Computed values

glassy hafnium lanthanum titanium oxide (La/(Hf+La+Ti) = 0.3, Ti/(Hf+La+Ti) = 0.08) by r2SCAN with HSE06's shift (remark: a learned potential made the glass) -> theoretical Tauc gap 4.80 eV, refractive index at 633 nm 2.089